First-principles data

We ran r2SCAN meta-GGA on SrBa4Sb3O12 (Im-3m, cubic) and found that its mean Bader basin volume (Ba) is 23.3 Å³, its mean Bader basin volume (Sr) is 14.1 Å³, its mean Bader basin volume (Sb) is 10.0 Å³ and its mean Bader basin volume (O) is 14.1 Å³.